First-principles data

| compound | space group | system | theory | result |
|---|---|---|---|---|
| Pr2Ni2Sn(101) | Immm, orthorhombic | outermost layer half a layer of Ni, subsurface Pr | DFT (r2SCAN) | Ni surface-atom displacement along the outward normal, referenced to the slab center -0.41 angstrom |
| 1T-Ta2CS2 | P-3m1 | (0001) surface, ending in S over Ta | r2SCAN+rVV10 | S surface-atom displacement along the outward normal, referenced to the slab center 0.01 angstrom |
| Ca2ZnSi3(111) | Fmmm, orthorhombic | outermost layer ZnSi, subsurface 2 Ca | DFT (r2SCAN) | Si surface-atom displacement along the outward normal, referenced to the slab center -0.04 angstrom; Zn surface-atom displacement along the outward normal, referenced to the slab center -0.07 angstrom |
| TiCuB(100) | Cmcm, orthorhombic | outermost layer TiCuB, subsurface TiCuB | DFT (r2SCAN) | Cu surface-atom displacement along the outward normal, referenced to the slab center -0.10 angstrom; Ti surface-atom displacement along the outward normal, referenced to the slab center -0.04 angstrom; B surface-atom displacement along the outward normal, referenced to the slab center -0.18 angstrom |
| SrSnSiS4 | P21/m | (001) surface, ending in Sn over S | DFT (r2SCAN) | Sn surface-atom displacement along the outward normal, referenced to the slab center -0.48 angstrom |
| AgMgAlF6(10-10) | P-31c, trigonal | outermost layer half a layer of Ag, subsurface 2 F | DFT (r2SCAN) | Ag surface-atom displacement along the outward normal, referenced to the slab center 0.48 angstrom |
| MgMnRh4Ga2 | P4/mmm | (101) surface, ending in half a plane of MgMn over 2 Rh | DFT (r2SCAN) | Mn surface-atom displacement along the outward normal, referenced to the slab center -0.09 angstrom; Mg surface-atom displacement along the outward normal, referenced to the slab center 0.01 angstrom |
| Fe6Si(0001) | R-3m, rhombohedral | outermost layer half a layer of Si, subsurface Fe | DFT (r2SCAN) | Si surface-atom displacement along the outward normal, referenced to the slab center -0.26 angstrom |
| Pd5AlSi(100) | P4/mmm, tetragonal | outermost layer half a layer of Pd2Al, subsurface Pd3Si | DFT (r2SCAN) | Pd surface-atom displacement along the outward normal, referenced to the slab center -0.10 angstrom; Al surface-atom displacement along the outward normal, referenced to the slab center -0.44 angstrom |
| CeCo2Si2(103) | I4/mmm, tetragonal | outermost layer Co, subsurface Si | DFT (r2SCAN) | Co surface-atom displacement along the outward normal, referenced to the slab center -0.27 angstrom |
| Sc3PN | Cmcm | (001) surface, ending in half a plane of ScP over Sc | DFT (r2SCAN) | Sc surface-atom displacement along the outward normal, referenced to the slab center -0.06 angstrom; P surface-atom displacement along the outward normal, referenced to the slab center -0.26 angstrom |
| CoGeS(001) | P21/c, monoclinic | outermost layer Ge, subsurface S | DFT (r2SCAN) | Ge surface-atom displacement along the outward normal, referenced to the slab center -0.40 angstrom |
| 1T-HfSe2(0001) | - | outermost layer Se, subsurface Hf | r2SCAN+rVV10 | Se surface-atom displacement along the outward normal, referenced to the slab center 0.01 angstrom |
| AgPd(SO4)2(100) | C2/m, monoclinic | outermost layer O, subsurface O and S | DFT (r2SCAN) | O surface-atom displacement along the outward normal, referenced to the slab center -0.04 angstrom |
| fcc Pt(100) | - | outermost layer Pt, subsurface Pt | DFT (r2SCAN) | Pt surface-atom displacement along the outward normal, referenced to the slab center -0.06 angstrom |
| La2MgZnSe5(100) | Cmc21, orthorhombic | outermost layer La2MgZnSe5, subsurface La2MgZnSe5 | DFT (r2SCAN) | La surface-atom displacement along the outward normal, referenced to the slab center -0.20 angstrom; Mg surface-atom displacement along the outward normal, referenced to the slab center -0.45 angstrom; Zn surface-atom displacement along the outward normal, referenced to the slab center -0.31 angstrom |
| YPSe3S | P-1 | (001) surface, ending in Se over SeS | r2SCAN+rVV10 | Se surface-atom displacement along the outward normal, referenced to the slab center 0.02 angstrom |
| Ca2Al2SiO7(001) | P21, monoclinic | outermost layer O, subsurface CaSiO | DFT (r2SCAN) | O surface-atom displacement along the outward normal, referenced to the slab center -0.57 angstrom |
| Tl2MnF5·H2O | Cmcm | (010) surface, ending in O over 2 H, 2 F, 2 Tl and Mn2F6 | r2SCAN+U+rVV10 | O surface-atom displacement along the outward normal, referenced to the slab center -0.15 angstrom |
| CaPt2Ge2(101) | P4/nmm, tetragonal | outermost layer half a layer of Ca, subsurface PtGe | DFT (r2SCAN) | Ca surface-atom displacement along the outward normal, referenced to the slab center -0.32 angstrom |
| In4GeSb2Te(110) | I-42m, tetragonal | outermost layer half a layer of Sb, subsurface In | r2SCAN+rVV10 | Sb surface-atom displacement along the outward normal, referenced to the slab center 0.53 angstrom |
| Bi2Al4O9 | Pbam | (021) surface, ending in O over AlO | DFT (r2SCAN) | O surface-atom displacement along the outward normal, referenced to the slab center 0.12 angstrom |
| ordered Sr2Mg0.5Zn0.5(101) | P4/mmm, tetragonal | outermost layer Sr, subsurface Sr and MgZn | DFT (r2SCAN) | Sr surface-atom displacement along the outward normal, referenced to the slab center 0.31 angstrom |
| V5Se4(20-1) | C2/m, monoclinic | outermost layer Se, subsurface V | DFT (r2SCAN) | Se surface-atom displacement along the outward normal, referenced to the slab center 0.05 angstrom |
| tetragonal CaTiO3(101) | I4/mcm, tetragonal | outermost layer half a layer of CaO, subsurface O | DFT (r2SCAN) | Ca surface-atom displacement along the outward normal, referenced to the slab center -0.09 angstrom; O surface-atom displacement along the outward normal, referenced to the slab center -0.28 angstrom |
| K4Nb2Si8O23(110) | P-1, triclinic | outermost layer O, subsurface K, KO, Si and O | DFT (r2SCAN) | O surface-atom displacement along the outward normal, referenced to the slab center -0.71 angstrom |
| Sc3Bi2Te(131) | C2/m, monoclinic | outermost layer Sc3Bi2Te, subsurface Sc3Bi2Te | r2SCAN+rVV10 | Bi surface-atom displacement along the outward normal, referenced to the slab center 0.25 angstrom; Sc surface-atom displacement along the outward normal, referenced to the slab center -0.24 angstrom; Te surface-atom displacement along the outward normal, referenced to the slab center 0.13 angstrom |
| BaAgP | P63/mmc | (10-12) surface, ending in AgP over 2 Ba | r2SCAN+rVV10 | P surface-atom displacement along the outward normal, referenced to the slab center -0.27 angstrom; Ag surface-atom displacement along the outward normal, referenced to the slab center -0.20 angstrom |
| Ca13Al14(110) | C2/m, monoclinic | outermost layer half a layer of CaAl2, subsurface Ca | DFT (r2SCAN) | Al surface-atom displacement along the outward normal, referenced to the slab center 0.12 angstrom; Ca surface-atom displacement along the outward normal, referenced to the slab center 0.12 angstrom |
| rutile TaO2(001) | - | outermost layer TaO2, subsurface TaO2 | DFT (r2SCAN) | Ta surface-atom displacement along the outward normal, referenced to the slab center -0.27 angstrom; O surface-atom displacement along the outward normal, referenced to the slab center 0.04 angstrom |
| Ti3ZnO | Cmcm | (010) surface, ending in half a plane of O over Ti | DFT (r2SCAN) | O surface-atom displacement along the outward normal, referenced to the slab center -0.19 angstrom |
| ThSiTe(001) | I4/mmm, tetragonal | outermost layer Te, subsurface Th | r2SCAN+rVV10 | Te surface-atom displacement along the outward normal, referenced to the slab center 0.12 angstrom |